Crystal; Space group; Method; Result
CrAl16Ga8In7O48; C2; DFT (r2SCAN); volume of the unit cell (160 atoms) 1834 Å³
Ge2N2O; Cmc21; DFT (r2SCAN); unit cell volume (Z = 4) 277.0 Å³
InVRh2; I4/mmm; DFT (r2SCAN); "cell volume V 120.8 Å³; number of formula units Z 2"
Ta2WN3; Cm; r2SCAN+SOC; "cell volume 126.7 Å³; number of formula units Z 2"
Bi2P2S3; R-3m; optB86b-vdW; "unit cell volume (hexagonal axes) 483.8 Å³; number of formula units Z 3"
PbZr4C2Se; P-6m2; vdW-DF3-opt2; volume of the unit cell (Z = 1) 138.9 Å³
Al5LiO8; F-43m; r2SCAN+rVV10; "unit cell volume 494.5 Å³; number of formula units Z 4"
CdAgTi6; Pm-3; DFT (r2SCAN); cell volume (8 atoms) 138.0 Å³
Sr4As2O; I4/mmm; r2SCAN+rVV10; unit cell volume (14 atoms) 379.8 Å³
AgHf; P4/nmm; revTPSS; "unit cell volume 75.32 Å³; number of atoms in the cell 4; volume per atom 18.83 Å³"
Zn2HgMg3O6; P1; DFT (PBEsol); "volume of the unit cell 152.2 Å³; number of atoms in the cell 12"
Al2PdLi; Fm-3m; DFT (r2SCAN); volume of the unit cell (Z = 4) 222.9 Å³